Calculated properties

Crystal, Space group, Theory, Result
AuAgCd6, No. 166, GGA-PBE, "volume of the unit cell (hexagonal axes, Z = 3) 498.4 Å³"
MnP-type iron monoarsenide, -, r²SCAN, conventional cell volume (Z = 4) 112.1 Å³; volume per atom 14.01 Å³